Tl2TmYS4 (space group #10) / r2SCAN+rVV10 / 6s-projected electron count per Tl site in the occupied bands 1.9 / occupied Tl 6s band center relative to the valence band maximum -4.63 eV / 6p-projected electron count per Tl site in the occupied bands 0.9 / 5d-projected electron count per Tm site in the occupied bands 1.8 / 4d-projected electron count per Y site in the occupied bands 1.8 / 3p-projected electron count per S site in the occupied bands 4.7